With DFT-r2SCAN, we obtain for magnesiotaaffeite-2N'2S (Al8BeMg3O16) a principal EFG component Vzz at the Be site of -0.162 ×10²¹ V/m², an electric field gradient asymmetry η at the beryllium nucleus of 0.00, a size of the Be NMR quadrupolar coupling CQ of 0.207 MHz and a Be NQR frequency ν_NQR (highest line) of 0.103 MHz. With DFT-r2SCAN, we obtain for CaLaPtRh (Amm2) a principal EFG component Vzz at the Ca site of -1.26 ×10²¹ V/m², an electric field gradient asymmetry η at the calcium nucleus of 0.33, a size of the Ca NMR quadrupolar coupling CQ of 1.24 MHz and a Ca NQR frequency ν_NQR (highest line) of 0.264 MHz. Calculations on Al5Ti6W (Cmmm) with DFT-r2SCAN yield a principal EFG component Vzz at the W site of 20.1 ×10²¹ V/m² and an electric field gradient asymmetry η at the tungsten nucleus of 0.62. Calculations on GaPZr3 (Cmcm) with DFT-r2SCAN yield a principal EFG component Vzz at the Ga site of -1.43 ×10²¹ V/m², an electric field gradient asymmetry η at the gallium nucleus of 0.17, a size of the Ga NMR quadrupolar coupling CQ of 5.92 MHz, a Ga NQR frequency ν_NQR (highest line) of 2.98 MHz, a principal EFG component Vzz at the P site of -1.51 ×10²¹ V/m² and an electric field gradient asymmetry η at the phosphorus nucleus of 0.93. With DFT-r2SCAN, we obtain for UMoC2 (Pnma) a principal EFG component Vzz at the Mo site of 7.45 ×10²¹ V/m², an electric field gradient asymmetry η at the molybdenum nucleus of 0.63, a size of the Mo NMR quadrupolar coupling CQ of 3.96 MHz and a Mo NQR frequency ν_NQR (highest line) of 1.11 MHz. With DFT-r2SCAN, we obtain for HfNbOSc2 (P4/mmm) a principal EFG component Vzz at the O site of 2.13 ×10²¹ V/m², an electric field gradient asymmetry η at the oxygen nucleus of 0.00, a size of the O NMR quadrupolar coupling CQ of 1.32 MHz and an O NQR frequency ν_NQR (highest line) of 0.396 MHz. With DFT-r2SCAN, we obtain for Cr3Ta4 (P6/mmm) a principal EFG component Vzz at the Cr site of -2.21 ×10²¹ V/m², an electric field gradient asymmetry η at the chromium nucleus of 0.57, a size of the Cr NMR quadrupolar coupling CQ of 8.01 MHz and a Cr NQR frequency ν_NQR (highest line) of 4.21 MHz. With DFT-r2SCAN, we obtain for BaGa2InZn (Imm2) a principal EFG component Vzz at the Ba site of 4.29 ×10²¹ V/m², an electric field gradient asymmetry η at the barium nucleus of 0.09, a size of the Ba NMR quadrupolar coupling CQ of 24.5 MHz, a Ba NQR frequency ν_NQR (highest line) of 12.2 MHz, a principal EFG component Vzz at the Zn site of -1.56 ×10²¹ V/m² and an electric field gradient asymmetry η at the zinc nucleus of 0.81. With DFT-r2SCAN, we obtain for Ge3MgPt4Sr2 (P-4m2) a principal EFG component Vzz at the Sr site of 1.99 ×10²¹ V/m², an electric field gradient asymmetry η at the strontium nucleus of 0.52, a size of the Sr NMR quadrupolar coupling CQ of 14.7 MHz, a Sr NQR frequency ν_NQR (highest line) of 2.40 MHz, a principal EFG component Vzz at the Mg site of 0.69 ×10²¹ V/m² and an electric field gradient asymmetry η at the magnesium nucleus of 0.00. With DFT-r2SCAN, we obtain for hurlbutite (Be2CaO8P2) a principal EFG component Vzz at the Ca site of 2.33 ×10²¹ V/m², an electric field gradient asymmetry η at the calcium nucleus of 0.77, a size of the Ca NMR quadrupolar coupling CQ of 2.30 MHz and a Ca NQR frequency ν_NQR (highest line) of 0.462 MHz. Calculations on Cu2YZn (Pnma) with DFT-r2SCAN yield a principal EFG component Vzz at the Y site of 3.67 ×10²¹ V/m², an electric field gradient asymmetry η at the yttrium nucleus of 0.31, a principal EFG component Vzz at the Zn site of -3.62 ×10²¹ V/m², an electric field gradient asymmetry η at the zinc nucleus of 0.06, a size of the Zn NMR quadrupolar coupling CQ of 10.7 MHz and a Zn NQR frequency ν_NQR (highest line) of 3.21 MHz. With r2SCAN+U, we obtain for CoF6Rb2Zn (Fm-3m) a principal EFG component Vzz at the Rb site of 0.106 ×10²¹ V/m², an electric field gradient asymmetry η at the rubidium nucleus of 0.02, a size of the Rb NMR quadrupolar coupling CQ of 0.341 MHz, a Rb NQR frequency ν_NQR (highest line) of 0.171 MHz, a principal EFG component Vzz at the Zn site of -0.067 ×10²¹ V/m² and an electric field gradient asymmetry η at the zinc nucleus of 0.05.